Simulation summary

## Fe2Co3Ir2 (C2/m)
r2SCAN results
μ0M: 1.63 T
degree of spin polarisation at the Fermi energy: -45 %